Simulation summary

With MS1, we obtain for Nb2RhAl3 in P63/mmc a unit-cell volume (Z = 2) of 184.6 Å³. With r2SCAN+D3(BJ)-ATM, we obtain for Ga₅BAs₆ in Pmm2, #25 a unit-cell volume (Z = 1) of 250.2 Å³. With rev-vdW-DF2, we obtain for Ba₃SrPb₂S₈ in C2, #5 a unit-cell volume of 856.0 Å³ and a number of formula units Z of 2. With r2SCAN, we obtain for ordered Rb₁.₅K₀.₅RuO₄ in P3̄m1, #164 a unit-cell volume (14 atoms) of 273.3 Å³. Calculations on TiTaNi₂Al₄ in Pmm2, #25 with r2SCAN yield a unit-cell volume of 114.3 Å³, a number of formula units Z of 1 and a volume per atom of 14.28 Å³. Calculations on Hf₇Te in Fm3̄m, #225 with BEEF-vdW yield a unit-cell volume of 705.1 Å³ and a number of atoms in the cell of 32. With r2SCAN, we obtain for CaCeBi₂O₆ in P2/m, #10 a unit-cell volume (20 atoms) of 334.4 Å³. Calculations on Ti₂CuC in P6₃/mmc, #194 with SevenNet-l3i5 (machine-learned potential) yield a unit-cell volume of 104.2 Å³, a number of atoms in the cell of 8 and a volume per atom of 13.02 Å³. With HSE06, we obtain for ZnIn₄P₄S in R3m, #160 a unit-cell volume (hexagonal axes, Z = 3) of 742.1 Å³ and a volume per atom of 24.74 Å³. With r2SCAN, we obtain for CaYGe₃ in Cmcm, #63 a unit-cell volume of 451.2 Å³, a number of atoms in the cell of 20 and a volume per atom of 22.56 Å³. With r2SCAN, we obtain for GeWO₅ in I4mm, #107 a unit-cell volume of 223.8 Å³, a number of atoms in the cell of 14 and a volume per atom of 15.99 Å³. Calculations on RuRh in R3̄m, #166 with PBEsol yield a unit-cell volume (hexagonal axes, Z = 3) of 80.43 Å³.